{"compound": "Mg4In4Sn", "space_group": "I4/mmm", "system": "Sn_i⁰, vs. pure elements, 27 atoms/cell", "method": "HSE06", "remark": "doubtful: it includes the strain energy of another functional's geometry", "formation energy [eV]": 2.33}
{"compound": "Ru3CuAl4", "space_group": "P4/mmm", "system": "neutral Ru vacancy (site 3 of 3), 32-atom cell, from the pure elements", "method": "HSE06", "remark": "doubtful: it includes the strain energy of another functional's geometry", "formation energy [eV]": 1.67}
{"compound": "La6Ge2Te3S", "space_group": "P-1", "system": "V_La⁰ (next to 3 Ge and 3 Te), vs. pure elements, 36 atoms/cell", "method": "PBEsol", "formation energy [eV]": 4.30}
{"compound": "LaNiIn4", "space_group": "Cmcm", "system": "V_Ni⁰, nickel-rich environment", "method": "r2SCAN", "formation energy [eV]": 0.70}
{"compound": "SrAl2As2", "space_group": "P6_3/mmc", "system": "V_Al⁰, aluminum-rich environment", "method": "r2SCAN", "formation energy [eV]": 2.27}
{"compound": "Sc2Ti2GeSi", "space_group": "P4mm", "system": "neutral Si vacancy, Si-rich", "method": "r2SCAN", "formation energy [eV]": 3.47}
{"compound": "Ga7P4AsSb2", "space_group": "Cm", "system": "V_Ga⁰ (site 3 of 7), vs. pure elements, 28 atoms/cell", "method": "BLYP", "remark": "doubtful: it includes the strain energy of another functional's geometry", "formation energy [eV]": 2.09}
{"compound": "La2Rh3Ge", "space_group": "P6_3/mmc", "system": "V_Ge⁰, vs. pure elements, 36 atoms/cell", "method": "BEEF-vdW", "remark": "doubtful: it includes the strain energy of another functional's geometry", "formation energy [eV]": 2.28}
{"compound": "GaAsS3Se", "space_group": "P1", "system": "Se_S⁰ (site 2 of 3), vs. pure elements, 36 atoms/cell", "method": "MACE-MPA-0 (machine-learned potential)", "formation energy [eV]": 0.07}
{"compound": "Hf5Pt3", "space_group": "I4/mcm", "system": "V_Hf⁰ (4-fold site), in the hafnium-rich limit, using a cell of 32 atoms", "method": "PET-OMat-S (machine-learned potential)", "formation energy [eV]": 1.44}
{"compound": "CaZnGe", "space_group": "P31m", "system": "Zn_Ge⁰ (3-fold site), vs. pure elements, 27 atoms/cell", "method": "LDA", "remark": "doubtful: it includes the strain energy of another functional's geometry", "formation energy [eV]": 1.30}
{"compound": "SrCaZn2Si2", "space_group": "P-3m1", "system": "Ca_Zn⁰, vs. pure elements, 24 atoms/cell", "method": "r2SCAN", "formation energy [eV]": 1.88}
{"compound": "NbNiTe5", "space_group": "Cmcm", "system": "V_Ni⁰, nickel-rich environment", "method": "r2SCAN+rVV10", "formation energy [eV]": 1.46}
{"compound": "Y2PdAu3Ga4", "space_group": "P-4m2", "system": "Pd_i⁰, vs. pure elements, 30 atoms/cell", "method": "PBEsol", "formation energy [eV]": 0.63}
{"compound": "CaBe2N2", "space_group": "I4/mcm", "system": "neutral N vacancy, N-rich", "method": "r2SCAN", "formation energy [eV]": 5.32}
{"compound": "Sc6ZnAl5", "space_group": "Cmmm", "system": "V_Al⁰ (site 3 of 3), vs. pure elements, 36 atoms/cell", "method": "r2SCAN", "formation energy [eV]": 1.77}
{"compound": "SrH2S2", "space_group": "P-3m1", "system": "V_Sr⁰, vs. pure elements, 45 atoms/cell", "method": "rVV10", "formation energy [eV]": 7.62}
{"compound": "RhPt2Zn4", "space_group": "I4/mmm", "system": "N_i⁰, vs. pure elements, 28 atoms/cell", "method": "PET-OMat-S (machine-learned potential)", "remark": "doubtful: it relaxed to a cell whose proportions differ from the given one's by over 8%", "formation energy [eV]": 2.30}
{"compound": "Y3CuSnS7", "space_group": "P6_3", "system": "V_Sn⁰, tin-rich environment", "method": "r2SCAN", "formation energy [eV]": 3.36}
{"compound": "Ga2GeO5", "space_group": "Pnnm", "system": "V_Ga⁰, 4g site at (0.13, 0.36, 0), under Ga-rich conditions", "method": "r2SCAN", "formation energy [eV]": 9.72}
{"compound": "NaAgCl6", "space_group": "P-1", "system": "Li_i⁰, vs. pure elements, 32 atoms/cell", "method": "r2SCAN+D3(BJ)", "remark": "doubtful: it includes the strain energy of another functional's geometry", "formation energy [eV]": -3.45}
{"compound": "Ti6C5F", "space_group": "C2/m", "system": "V_C⁰ (site 2 of 3), vs. pure elements, 36 atoms/cell", "method": "r2SCAN", "formation energy [eV]": 2.33}
{"compound": "Ga7AlSb8", "space_group": "Pmm2", "system": "V_Ga⁰ (site 1 of 5), vs. pure elements, 32 atoms/cell", "method": "r2SCAN", "formation energy [eV]": 2.44}
{"compound": "HfRuPtSi2", "space_group": "I-4m2", "system": "Ru_Pt⁰, vs. pure elements, 45 atoms/cell", "method": "MACE-MPA-0 (machine-learned potential)", "formation energy [eV]": 0.16}
{"compound": "Ta3W5C3N5", "space_group": "Pm", "system": "neutral C vacancy (next to 3 Ta and 2 W), 32-atom cell, from the pure elements", "method": "r2SCAN", "formation energy [eV]": 0.89}
{"compound": "K3CrO8", "space_group": "I-42m", "system": "Li_i⁰, vs. pure elements, 24 atoms/cell", "method": "PBEsol", "remark": "doubtful: the cell isn't fully relaxed", "formation energy [eV]": -0.41}
{"compound": "Tb2Pt2Pb", "space_group": "P4/mbm", "system": "neutral Tb vacancy, Tb-rich", "method": "r2SCAN", "formation energy [eV]": 4.07}
{"compound": "Fe3CrV4O16", "space_group": "P2/m", "system": "Vac_Cr⁰, chromium-rich environment", "method": "r2SCAN+U", "formation energy [eV]": 9.57}
{"compound": "Zr3TiO8", "space_group": "I-42m", "system": "V_O⁰ (3-fold site), vs. pure elements, 24 atoms/cell", "method": "r2SCAN", "formation energy [eV]": 6.16}
{"compound": "Zr5CuSb3", "space_group": "P6_3/mcm", "system": "Sb_Cu⁰, vs. pure elements, 36 atoms/cell", "method": "r2SCAN", "formation energy [eV]": -0.56}
{"compound": "Cu2Ge2WSe4S4", "space_group": "P-42m", "system": "neutral Cu vacancy, Cu-rich", "method": "r2SCAN", "formation energy [eV]": 1.23}
{"compound": "Nb2VAu2", "space_group": "I4/mmm", "system": "Nb_V⁰, vs. pure elements, 25 atoms/cell", "method": "r2SCAN", "formation energy [eV]": -0.12}